P63mc CdSe(10-10) on P21/c ZrO2(11-1) was studied in r2SCAN+rVV10 with HSE06 band edges, where its valence band offset of CdSe with respect to ZrO₂ equals 2.32 eV and its conduction band offset of CdSe with respect to ZrO₂ equals -1.42 eV. Within r2SCAN+rVV10 with HSE06 band edges, F-43m GaAs(111)B on P63mc CdS(10-10) is found to have a valence band offset of GaAs with respect to CdS of 1.28 eV and a conduction band offset of GaAs with respect to CdS of 0.395 eV. the HgCdTe₂(100) [zincblende (110)]/BaZnO₂(101̄0) interface was studied in r2SCAN+rVV10 with HSE06 band edges, where its valence band offset of HgCdTe₂ with respect to BaZnO₂ equals 1.61 eV and its conduction band offset of HgCdTe₂ with respect to BaZnO₂ equals -1.94 eV. Within r2SCAN+rVV10 with HSE06 band edges, the SnSe(010) [Cmcm]/Na₂Te(111) interface is found to have a valence band offset of SnSe with respect to Na₂Te of 0.634 eV and a conduction band offset of SnSe with respect to Na₂Te of -1.60 eV. the CuBr(110)/AlInAs₂(100) [zincblende (110)] interface, lattice match 3 was studied in HSE06 hybrid DFT (remark: this method missed its lab check), where its valence band offset of CuBr with respect to AlInAs₂ equals -0.43 eV and its conduction band offset of CuBr with respect to AlInAs₂ equals 0.34 eV. Within r2SCAN+rVV10 with HSE06 band edges, the SiO₂(001) [P4₁2₁2]/TeO₂(100) interface is found to have a valence band offset of SiO₂ with respect to TeO₂ of -2.12 eV and a conduction band offset of SiO₂ with respect to TeO₂ of 1.31 eV. the CaO(100)/ScAlN₂(010) [wurtzite (10-10)] interface was studied in r2SCAN+rVV10 with HSE06 band edges, where its valence band offset of CaO with respect to ScAlN₂ equals -1.39 eV and its conduction band offset of CaO with respect to ScAlN₂ equals -0.29 eV. P-6m2 GaSe(0001) on I41/amd TiO2(101) was studied in r2SCAN+rVV10 with HSE06 band edges, where its valence band offset of GaSe with respect to TiO₂ equals 2.96 eV and its conduction band offset of GaSe with respect to TiO₂ equals 1.14 eV. Within r2SCAN+rVV10 with HSE06 band edges, the AlPO₄(0001)/Sr₃V₂O₈(0001) interface is found to have a valence band offset of AlPO₄ with respect to Sr₃V₂O₈ of -0.569 eV and a conduction band offset of AlPO₄ with respect to Sr₃V₂O₈ of 2.04 eV. Within r2SCAN+rVV10 with HSE06 band edges, P63/mmc MoS2(0001) on R-3 La4Ti3O12(0001) is found to have a valence band offset of MoS₂ with respect to La₄Ti₃O₁₂ of 0.681 eV and a conduction band offset of MoS₂ with respect to La₄Ti₃O₁₂ of -2.37 eV. Pm-3m BaZrO3(100) on Fd-3m ZnGa2O4(100) was studied in r2SCAN+rVV10 with HSE06 band edges, where its valence band offset of BaZrO₃ with respect to ZnGa₂O₄ equals 1.29 eV and its conduction band offset of BaZrO₃ with respect to ZnGa₂O₄ equals 1.55 eV. Within r2SCAN+rVV10 with HSE06 band edges, the SrSe(100)/MoSe₂(0001) interface is found to have a valence band offset of SrSe with respect to MoSe₂ of 0.343 eV and a conduction band offset of SrSe with respect to MoSe₂ of 1.88 eV. the KTaO₃(110)/CuGaSe₂(101) interface, lattice match 2 was studied in r2SCAN+rVV10 with HSE06 band edges, where its valence band offset of KTaO₃ with respect to CuGaSe₂ equals -2.94 eV and its conduction band offset of KTaO₃ with respect to CuGaSe₂ equals -0.876 eV. Within r2SCAN+rVV10 with HSE06 band edges, the CaCd₂Sb₂(0001)/Cs₂TeBr₆(111) interface is found to have a valence band offset of CaCd₂Sb₂ with respect to Cs₂TeBr₆ of 2.44 eV and a conduction band offset of CaCd₂Sb₂ with respect to Cs₂TeBr₆ of 0.58 eV. Within r2SCAN+rVV10 with HSE06 band edges, the CdGeAs₂(101)/ZnIn₂Te₄(100) interface is found to have a valence band offset of CdGeAs₂ with respect to ZnIn₂Te₄ of 0.0454 eV and a conduction band offset of CdGeAs₂ with respect to ZnIn₂Te₄ of -0.947 eV. the CaCN₂(112̄0)/SrMg₂Bi₂(0001) interface was studied in r2SCAN+rVV10 with HSE06 band edges, where its valence band offset of CaCN₂ with respect to SrMg₂Bi₂ equals -3.28 eV and its conduction band offset of CaCN₂ with respect to SrMg₂Bi₂ equals 1.01 eV.